Calculations on Sc8C2O (space group C2/m) with r2SCAN meta-GGA yield a mean Bader charge (C) of -2.50 e and a mean Bader charge (O) of -1.58 e. With r2SCAN meta-GGA, we obtain for LiCe2O2S2 (space group C2/m) a mean Bader charge (Li) of 0.90 e, a mean Bader charge (Ce) of 2.11 e, a mean Bader charge (O) of -1.29 e and a mean Bader charge (S) of -1.27 e.